Simulation summary

Compound; Space group; System; Functional; Remark; Result
anatase TiO2; I41/amd; +1.5% shear strain between [001] and [100]; r²SCAN+D3(BJ)-ATM; -; "strain energy 0.402 meV atom⁻¹; shear stress τ 0.745 GPa"
Ca1 O3 Zn2; No. 71; constrained to the SrZn₂O₃ lattice; r2SCAN; doubtful; orientationally averaged effective hole mass (harmonic average) 1.152 m_0
Cs2LiMnO4; Cmc21; -; r²SCAN+U; -; valence-band separation Ev1 − Ev2 within the VBM spin channel 0.10 eV
D022 TaNi₃; -; -; PBEsol; -; square-wire resistivity ρ (w = 8 nm, T = 300 K, SOC included) 19.1 micro-ohm cm